Simulation summary

antifluorite dilithium selenide was studied in PBE+D3, where its cell volume (12 atoms) equals 205.9 Å³.
Within r²SCAN, TiWGe2Si2 (F222) is found to have a cell volume of 350.2 Å³, a number of formula units Z of 4 and a volume per atom of 14.59 Å³.
Within r²SCAN+rVV10, MnFeSe2 (P42/nmc) is found to have a cell volume (Z = 2) of 177.1 Å³.
In2PAs (P3m1) was studied in PBE+D3(BJ), where its cell volume equals 327.7 Å³ and its number of formula units Z equals 3.
Nb5CuB3 (Cmcm) was studied in r²SCAN, where its cell volume (Z = 4) equals 467.6 Å³ and its volume per atom equals 12.99 Å³.
copper silver sulfide (Pnma) was studied in r²SCAN+D3(BJ)-ATM, where its cell volume equals 208.3 Å³ and its number of formula units Z equals 4.
InGaAl2O6 (Cm) was studied in SevenNet-0 (machine-learned potential), where its cell volume equals 223.6 Å³ and its number of atoms in the cell equals 20.
CoPt3Ni2Ta3 (Imm2) was studied in PBEsol (remark: doubtful: the cell isn't fully relaxed), where its cell volume equals 267.8 Å³, its number of formula units Z equals 2 and its volume per atom equals 14.88 Å³.
Ba2PbGeF12 (C2/m) was studied in PBEsol, where its cell volume equals 474.4 Å³ and its number of atoms in the cell equals 32.
Fe2Co2Pd3Ni (P2/m) was studied in PET-OMat-S (machine-learned potential), where its cell volume equals 103.8 Å³, its number of atoms in the cell equals 8 and its volume per atom equals 12.97 Å³.
Ga4AlPSb4 (R3m) was studied in WC, where its cell volume (hexagonal axes, 30 atoms) equals 822.0 Å³.
Within r²SCAN+rVV10, BaIrCoB2 (I-4m2) is found to have a cell volume of 162.5 Å³ and a number of atoms in the cell of 10.
W3Cr (Cmmm) was studied in r²SCAN, where its cell volume equals 119.3 Å³ and its number of formula units Z equals 2.
Within rVV10, USOCl2 (R3m) is found to have a cell volume (hexagonal axes, Z = 3) of 359.6 Å³.
WSnO4 (Pnna) was studied in PET-OMAD-S (machine-learned potential), where its cell volume (24 atoms) equals 325.4 Å³ and its volume per atom equals 13.56 Å³.
Within MS-PBEl, CuSnAsTe (R3m) is found to have a cell volume (hexagonal axes) of 326.1 Å³, a number of atoms in the cell of 12 and a volume per atom of 27.18 Å³.
CSi2 (P-3m1) was studied in Tersoff (force field), where its cell volume equals 76.69 Å³, its number of formula units Z equals 2 and its volume per atom equals 12.78 Å³.
ε-Ag3Sn (Pmmn) was studied in PBEsol, where its cell volume (8 atoms) equals 145.3 Å³.
Within EAM (force field), Mo3Cu (Pm-3n) is found to have a cell volume (8 atoms) of 123.9 Å³.
Hf5S8Se2 (C2/m) was studied in rVV10, where its cell volume equals 701.6 Å³ and its number of formula units Z equals 2.
NbMoInC (P-3m1) was studied in PET-OMAD-S (machine-learned potential), where its cell volume (8 atoms) equals 119.4 Å³.
Within PET-OMAD-S (machine-learned potential), Sn8STe7 (Pmmm) is found to have a cell volume of 480.9 Å³ and a number of formula units Z of 1.
SC16 GaAs (Pa-3) was studied in PBEsol, where its cell volume (Z = 8) equals 332.4 Å³.
TiNi2Si3 (R3m) was studied in r²SCAN, where its cell volume (hexagonal axes) equals 245.5 Å³, its number of formula units Z equals 3 and its volume per atom equals 13.64 Å³.